Simulation summary

| formula | symmetry | system | theory | electronic specific-heat coefficient γ [mJ/(mol K²)] |
|---|---|---|---|---|
| Ni2CrSe4 | P-42m | - | PBEsol+DMFT | 29.008 |
| CaNi2InZn2 | P-3m1 | - | PBEsol+DMFT | 7.212 |
| Pt2NiSi3 | R3m | -2% biaxial strain in the (11-20) plane | PBEsol+DMFT | 6.102 |
| cubic ZrRhCo₄ | F4̄3m | - | PBEsol+DMFT | 80.22 |
| NbAuAl | P-6m2 | - | PBEsol+DMFT | 5.379 |
| trigonal TaPd₂P₂ | P3̄m1 | - | PBEsol+DMFT | 5.055 |
| Ti6C3S2 | C2/m | -1% biaxial strain in the (100) plane | PBEsol+DMFT | 12.44 |
| tetragonal Cu₂Ni₂InSb | P4̄m2 | superlattice period 2 + 2 | PBEsol+DMFT | 13.824 |
| orthorhombic CoIr₂Ni₃GeSi₅ | Pmm2 | - | PBEsol+DMFT | 21.86 |
| Co3Ga | Cmcm | on the lattice of Co3Si | PBEsol+DMFT | 65.52 |
| trigonal V₂MoS₅Te | P3m1 | constrained to the W₂MoS₅Te lattice | PBEsol+DMFT | 40.788 |
| tetragonal Ti₂Ag | I4/mmm | - | PBEsol+DMFT | 5.115 |